Computed values

formula  symmetry  functional  result
cubic perovskite strontium hafnate  -  DFT-PBE  cell volume V 70.86 Å³; number of atoms in the cell 5
Ca2PtGeP4  Cmmm  DFT (r2SCAN)  cell volume V 333.0 Å³; number of atoms in the cell 16
SrPbSn2O6  Pmm2  DFT-PBE  cell volume V (Z = 1) 140.3 Å³; volume per atom 14.03 Å³
Li2ZnB2O5  P1  hybrid DFT (HSE06)  cell volume V 98.70 Å³; number of atoms in the cell 10
YSnVS5  C2/m  r²SCAN+rVV10  cell volume V 721.6 Å³; number of formula units Z 4
Ba4SeSTe2  Pmm2  PET-OMAD-S (machine-learned potential)  cell volume V 301.3 Å³; number of formula units Z 1; volume per atom 37.66 Å³
γ-gallium(II) selenide  -  r²SCAN+D3(BJ)  cell volume V (hexagonal axes) 294.0 Å³; number of formula units Z 6; volume per atom 24.50 Å³
ZrNiCuAl  P-3m1  hybrid DFT (HSE06)  cell volume V (Z = 2) 119.5 Å³; volume per atom 14.94 Å³
Hg2ZnSe3  Cm  Stillinger-Weber (force field)  cell volume V 314.0 Å³; number of formula units Z 2
La3Mg3Ni2Zn  P-62m  DFT-PBEsol  cell volume V 199.7 Å³; number of atoms in the cell 9; volume per atom 22.19 Å³
titanium orthosilicate  I-4  rigid-ion Morse (force field)  cell volume V 240.2 Å³; number of formula units Z 2
potassium tetracyanopalladate(II)  P-1  hybrid DFT (HSE06)  cell volume V (Z = 1) 255.0 Å³